Simulation summary

## LiNbIrIn (#216)
PBEsol results
compression modulus: 170 GPa

## orthorhombic LaRh(010)/half-Heusler ZrCoBi(100) stack
r2SCAN+rVV10 results
shortest distance across the interface: 2.60 angstrom
interface dipole: -0.76 eV

## Lu2Co3Ga (#194)
r2SCAN results
largest local moment: 1.66 μB
μ_0M_s: 0.48 T
magnitude of the spin polarization at the Fermi level: 56 %
magnetic energy difference ΔE = E_other − E_FM (lowest-energy other order): 6 meV per magnetic atom

## LiLaBi2 (#129), (100) facet, terminated by LiLaBi2 over LiLaBi2
r2SCAN+rVV10 results
scalar surface stress ½ Tr f (positive if tensile): 0.1 N/m